First-principles data

crystal & space group & functional & exothermicity of the reaction with Mg(s) [eV per Mg atom] & first-step mass gain due to Mg uptake [%] \\
\hline
SnMgCs$_2$ & Cmcm & r2SCAN & 0.00 & 0.0 \\